Computed values

* Sm₃Ni₆Ga₂ (space group Im3̄m, #229): r2SCAN shear modulus 49.5 GPa, elastic modulus 128 GPa, Poisson's ratio σ 0.29, mass per unit volume 8.81 g/cc, modulus of hydrostatic compression 103 GPa, elastic anisotropy (universal index) 0.38
* C₁₀H₁₀O₆ (space group P1̄, #2): r2SCAN+rVV10 and r2SCAN wavenumber ν̃ of the most intense IR line 2825 1/cm, I_IR of the strongest band 6248 km/mol, combined IR intensity of all vibrational modes 12134 km/mol, highest polar LO phonon frequency 3227 1/cm
* BaAu₂InS₄ (space group I222, #23): r2SCAN+rVV10 In quadrupolar coupling constant C_Q (absolute value) 11.4 MHz, highest In NQR frequency 1.90 MHz, electric field gradient V_zz at S -13.1 ×10²¹ V/m², EFG asymmetry parameter η at the S site 0.52, S quadrupolar coupling constant C_Q (absolute value) 22.0 MHz, highest S NQR frequency 11.5 MHz
* MoPtAl₂ (space group P4/mmm, #123), on the lattice of MoCuAl2: SevenNet-l3i5 (machine-learned potential) (remark: without LO-TO splitting) highest-frequency Γ mode without LO–TO splitting 317 1/cm